Computed values

According to DFT (r2SCAN), triclinic YTi7Nb8C16 [P-1, triclinic] has a conventional cell volume of 353.0 Å³ and a number of atoms in the cell of 32.